DFT results

compound & space group & functional & vibrational entropy (50 K) [J/(mol K)] & vibrational entropy (100 K) [J/(mol K)] & vibrational entropy (200 K) [J/(mol K)] & vibrational entropy (298 K) [J/(mol K)] & vibrational entropy (600 K) [J/(mol K)] & vibrational entropy (1000 K) [J/(mol K)] \\
\hline
LSO (LSO) (Lu2SiO5) & - & r2SCAN & 12.8 & 43.2 & 104.8 & 156.0 & 270.4 & 365.6 \\
Ca$_3$MoN$_4$ & Pmn2$_1$ & r2SCAN & 8.8 & 35.2 & 99.2 & 153.6 & 273.6 & 370.4 \\
Y9In3N2 & P-3m1 & r2SCAN & 63 & 195 & 386 & 514 & 750 & 927 \\
BaTeF6 & Fdd2 & r2SCAN & 35.2 & 88.8 & 177.6 & 242.4 & 371.2 & 470.4 \\
AuGaO$_2$ & R-3m & r2SCAN & 9.2 & 27.6 & 62.4 & 91.2 & 152.4 & 201.6 \\
aluminum antimonate (AlSbO4) & Cmmm & r2SCAN & 1.8 & 12.6 & 45.6 & 80.4 & 164.4 & 235.8 \\
Sr2NBr & R-3m & r2SCAN & 16.4 & 51.2 & 104.8 & 140.8 & 208.0 & 258.4 \\
RbSmSe$_2$ & R-3m & r2SCAN+rVV10 & 26.4 & 71.6 & 132.8 & 170.8 & 239.6 & 290.4 \\
TiMoTe3F & P3m1 & r2SCAN+rVV10 & 24.6 & 74.4 & 154.2 & 208.8 & 310.2 & 385.8 \\
SrCaZnP2 & Cmc21 & r2SCAN & 16.0 & 53.0 & 117.5 & 162.0 & 246.0 & 309.0 \\
tetragonal sodium thioantimonate (Na3SbS4) & P-42$_1$c & r2SCAN & 40.0 & 109.6 & 215.2 & 287.2 & 421.6 & 522.4 \\
YCu2Ge2 & I4/mmm & r2SCAN & 17.5 & 59.5 & 127.5 & 173.5 & 258.5 & 321.5 \\